Calculated properties

| formula | space group | case | method | result |
|---|---|---|---|---|
| As2 O8 Pb3 | R-3m | - | r2SCAN | electron density of states mass 2.2 m_e; effective density of conduction states at 300 K 8e+19 per cm³; distance to the next conduction band 0.81 eV; hole mass 1.9 m_e; hole density of states mass 9.3 m_e; effective density of valence states at 300 K 7.1e+20 per cm³ |
| Co2 Si2 V1 | I4/mmm | lattice parameters set to Co2ZrSi2 values | PBEsol | bulk modulus 108 GPa |
| cubic LaN(100)/cubic AlP(110) junction | - | - | r2SCAN+rVV10 | work of separation 1.24 J/m²; shortest distance across 1.92 Å; interface dipole -3.33 eV |
| BaAu | Cmcm | - | r2SCAN | field gradient Vzz (Ba) 2.37 ×10²¹ V/m²; field gradient's asymmetry (Ba) 0.56; quadrupole coupling size (Ba) 13.5 MHz; highest NQR line (Ba) 7.12 MHz |
| Sc3AsSeS | P3m1 | - | r2SCAN+rVV10 | ratio of the second-greatest to the greatest of the three principal plasma energies 1; share of sunlight that a flat surface absorbs 51 %; transmittance of daylight through a film 10 nm thick 62 %; plasmonic quality −ε1/ε2 at 633 nm 0.00; reflectance at 633 nm 18 %; contrast of the reflectance between polarisations at 633 nm 3 points |
| Cu3 Hf4 O12 Sr1 | Im-3 | - | HSE06 | computed band gap 3.80 eV |
| Al3 Sc5 | P4/mmm | - | r2SCAN | net moment 0.00 μB per atom |
| Nb2 S4 V1 | Pnnm | - | r2SCAN | largest atomic moment 2.11 μB; magnetisation 0.00 T; size of the spin polarisation at Fermi level 0.00 %; lead of parallel spins over the best other order -134 meV per magnetic atom |
| Ga3 Ir1 La3 Sn2 | P-62m | - | r2SCAN | unscreened plasma energy of free electrons 2.73 eV; least unscreened plasma energy over polarisations 2.49 eV; lowest plasmon 13.34 eV; sunlight absorbed by an opaque piece 47 %; daylight through a 10 nm film 22 %; width of hyperbolic range 0.00 eV |
| Mg2 Nb1 Pd9 | P4/mmm | - | r2SCAN | mean Bader charge (Mg) 1.61 e; mean Bader charge (Nb) 1.55 e; mean Bader charge (Pd) -0.53 e |
| Ta2O5 | C2 | electrons | r2SCAN+SOC | highest power factor over relaxation time (with a coefficient of at least 100 microvolt per K, 300 K) 11 ×10¹⁰ W/(m K² s) |
| Ga1 In1 S5 Sr2 | Cmc2_1 | electron transport | r2SCAN+SOC | Seebeck coefficient at 600 K (doping 1e+18 per cm³) -546 μV/K; Seebeck coefficient at 600 K (doping 1e+19 per cm³) -350 μV/K; Seebeck coefficient at 600 K (doping 1e+20 per cm³) -172 μV/K; Seebeck coefficient at 600 K (doping 1e+21 per cm³) -61 μV/K |
| Al4 Fe1 Ni3 | P4/mmm | - | r2SCAN | electrons per atom (filled shells, Fe 3d) 6.9; band centre from the Fermi level (filled shells, Fe 3d) -2.51 eV; electrons per atom (filled shells, Ni 3d) 9.0; band centre from the Fermi level (filled shells, Ni 3d) -2.45 eV; electrons per atom (filled shells, Al 3p) 2.4; band centre from the Fermi level (filled shells, Al 3p) -4.49 eV |
| Rb2Ca2O3 | P21/c | - | r2SCAN shifted to the HSE06 gap | refractive index at 589 nm (at 40° from c) 1.74; refractive index at 589 nm (along b) 1.75; refractive index at 589 nm (at 15° from a) 1.76 |
| In1 Pd15 Y4 | P4/mmm | - | r2SCAN | electrons per atom (filled shells, Y 4d) 2.0; band centre from the Fermi level (filled shells, Y 4d) -2.74 eV; electrons per atom (filled shells, Pd 4d) 9.4; band centre from the Fermi level (filled shells, Pd 4d) -2.51 eV; electrons per atom (filled shells, In 5s) 1.2; band centre from the Fermi level (filled shells, In 5s) -5.53 eV |
| K1 La1 Se4 | P4/nbm | - | r2SCAN+rVV10 | mean electron mass 0.55 electron masses |